We ran TM on MgTiRhGa in No. 216 and found that its electron effective mass is 1.63 m_e. We ran r2SCAN meta-GGA on Sr(OH)Br in No. 12 and found that its electron effective mass is 0.38 m_e. When Rb3Y2InO6 in No. 12 is calculated with r2SCAN meta-GGA, the electron effective mass is 0.42 m_e. We ran r2SCAN meta-GGA on Ra(OH)Br in Pnma and found that its electron effective mass is 0.34 m_e. When NdTbH2I4 in No. 187 is calculated with r2SCAN+rVV10, the electron effective mass is 0.99 m_e. We ran r2SCAN meta-GGA on CuMnIO6 in No. 102 and found that its electron effective mass is 3.40 m_e. We ran r2SCAN meta-GGA on Ag2PbZrF8 in No. 47 and found that its electron effective mass is 1.60 m_e. We ran PBEsol+D3(BJ) on Cu2CdGeS3Se in No. 8 (remark: doubtful: the gap is so narrow that the bands may be inverted) and found that its electron effective mass is 0.06 m_e. We ran r2SCAN+rVV10 on Tl3AcU2Te6 in C2/m and found that its electron effective mass is 0.50 m_e. We ran r2SCAN meta-GGA on NaYS2 in No. 166 and found that its electron effective mass is 0.58 m_e. When K2Ca(TeO3)2 in No. 166 is calculated with r2SCAN meta-GGA, the electron effective mass is 2.00 m_e. When K2CdUS4 in No. 10 is calculated with r2SCAN+rVV10, the electron effective mass is 4.80 m_e.